Within r2SCAN meta-GGA, orthorhombic CoNbPd [#63] is found to have a σ_abs/V for a small spherical nanoparticle in water at λ = 400–700 nm of 8.2 μm²/μm³ and a σ_abs/V for a small spherical nanoparticle in water at λ = 700–1350 nm of 3.4 μm²/μm³.
rhombohedral Ir2PdRh4 [#166] was studied in r2SCAN meta-GGA, where its σ_abs/V for a small spherical nanoparticle in water at λ = 400–700 nm equals 7.1 μm²/μm³ and its σ_abs/V for a small spherical nanoparticle in water at λ = 700–1350 nm equals 1.5 μm²/μm³.
Within r2SCAN meta-GGA, rhombohedral Ni3PdTi4 [#166] is found to have a σ_abs/V for a small spherical nanoparticle in water at λ = 400–700 nm of 13 μm²/μm³ and a σ_abs/V for a small spherical nanoparticle in water at λ = 700–1350 nm of 7.0 μm²/μm³.
Within r2SCAN+rVV10, SrPtSb-type AsBaPt is found to have a σ_abs/V for a small spherical nanoparticle in water at λ = 400–700 nm of 29 μm²/μm³ and a σ_abs/V for a small spherical nanoparticle in water at λ = 700–1350 nm of 4.9 μm²/μm³.
orthorhombic C7Mo2Y5 [#65] was studied in r2SCAN meta-GGA, where its σ_abs/V for a small spherical nanoparticle in water at λ = 400–700 nm equals 13 μm²/μm³ and its σ_abs/V for a small spherical nanoparticle in water at λ = 700–1350 nm equals 6.2 μm²/μm³.
monoclinic AsBiSc4Te2 [#10] was studied in r2SCAN meta-GGA, where its σ_abs/V for a small spherical nanoparticle in water at λ = 400–700 nm equals 12 μm²/μm³ and its σ_abs/V for a small spherical nanoparticle in water at λ = 700–1350 nm equals 8.5 μm²/μm³.
Within r2SCAN meta-GGA, tetragonal Pd14SnTe [#123] is found to have a σ_abs/V for a small spherical nanoparticle in water at λ = 400–700 nm of 17 μm²/μm³ and a σ_abs/V for a small spherical nanoparticle in water at λ = 700–1350 nm of 4.3 μm²/μm³.
Sc3Zn11 [Immm] was studied in r2SCAN meta-GGA, where its σ_abs/V for a small spherical nanoparticle in water at λ = 400–700 nm equals 18 μm²/μm³ and its σ_abs/V for a small spherical nanoparticle in water at λ = 700–1350 nm equals 4.7 μm²/μm³.
hexagonal MoSe4Ta [#187] was studied in r2SCAN+rVV10, where its σ_abs/V for a small spherical nanoparticle in water at λ = 400–700 nm equals 6.4 μm²/μm³ and its σ_abs/V for a small spherical nanoparticle in water at λ = 700–1350 nm equals 1.8 μm²/μm³.
Within r2SCAN meta-GGA, MgAg5Sb [P4/mmm] is found to have a σ_abs/V for a small spherical nanoparticle in water at λ = 400–700 nm of 22 μm²/μm³ and a σ_abs/V for a small spherical nanoparticle in water at λ = 700–1350 nm of 2.7 μm²/μm³.
PdPtAg [P3m1] was studied in r2SCAN meta-GGA, where its σ_abs/V for a small spherical nanoparticle in water at λ = 400–700 nm equals 19 μm²/μm³ and its σ_abs/V for a small spherical nanoparticle in water at λ = 700–1350 nm equals 3.3 μm²/μm³.
monoclinic IrRu2 [#12] was studied in r2SCAN meta-GGA, where its σ_abs/V for a small spherical nanoparticle in water at λ = 400–700 nm equals 5.7 μm²/μm³ and its σ_abs/V for a small spherical nanoparticle in water at λ = 700–1350 nm equals 3.1 μm²/μm³.